Cd3K2RbSb3 (P-62m) (element: K) was studied in PBEsol, harmonic, at constant volume, where its isochoric heat capacity at T = 298 K from harmonic lattice dynamics (DFT-PBEsol) equals 220.5 J/(mol K).
Within PBEsol, harmonic, at constant volume, CaSn3 (Pm-3m) is found to have an isochoric heat capacity at T = 298 K from harmonic lattice dynamics (DFT-PBEsol) of 97.6 J/(mol K).
ScBe (Pm-3m) was studied in PBEsol, harmonic, at constant volume, where its isochoric heat capacity at T = 298 K from harmonic lattice dynamics (DFT-PBEsol) equals 42.6 J/(mol K).
Within PBEsol, harmonic, at constant volume, Li2ZrF6 (P-31m) is found to have an isochoric heat capacity at T = 298 K from harmonic lattice dynamics (DFT-PBEsol) of 188.1 J/(mol K).
F6Na2Ti (P-31m) was studied in PBEsol, harmonic, at constant volume, where its isochoric heat capacity at T = 298 K from harmonic lattice dynamics (DFT-PBEsol) equals 190.8 J/(mol K).
Within PBEsol, harmonic, at constant volume, Cu2HfTe4Tl2 (P4_2/mcm) (element: Tl) is found to have an isochoric heat capacity at T = 298 K from harmonic lattice dynamics (DFT-PBEsol) of 219.6 J/(mol K).
AuBe2Ta2 (P4/mbm) (element: Au) was studied in PBEsol, harmonic, at constant volume, where its isochoric heat capacity at T = 298 K from harmonic lattice dynamics (DFT-PBEsol) equals 101.0 J/(mol K).
Within PBEsol, harmonic, at constant volume, C15 MgZn2 (Fd-3m) is found to have an isochoric heat capacity at T = 298 K from harmonic lattice dynamics (DFT-PBEsol) of 71.1 J/(mol K). Experimentally, MgZn2 (P63/mmc) has a heat capacity of 74.1 J/(mol K) (298 K).